{"formula": "FO4PV", "sg": "C2/c", "xc": "r2SCAN+U", "remark": "without scattering by spins", "BTE-calculated LTC along the a axis at 300 K using r2SCAN+U [W/mK]": 12.04, "lattice thermal conductivity along the b axis at 300 K (BTE, r2SCAN+U) [W/mK]": 4.94, "r²SCAN+U Boltzmann transport lattice thermal conductivity κ_lat along [001] at 300 K [W/mK]": 10.85, "r2SCAN+U Boltzmann-transport lattice thermal conductivity κ_l along the highest-κ direction at 300 K [W/mK]": 12.09, "average κ_L at 300 K without isotope scattering (r2SCAN+U, phonon BTE) [W/mK]": 9.05}